DFT-r2SCAN gives trigonal MnCd₃S₄ [P3m1] a magnetic moment per atom of 0.0 μB/atom.

rev-vdW-DF2 predicts that Pb6BeI14 [R3] has a magnetic moment per atom of 0.0 μB/atom.

r²SCAN+rVV10 gives orthorhombic dipotassium oxalate (K₂C₂O₄) [Pbam] a magnetic moment per atom of 0.0 μB/atom.

DFT-r2SCAN predicts that tetragonal Co₂LuB₂C [I4/mmm] (no spin) has an enthalpy of formation of -0.4 eV per atom.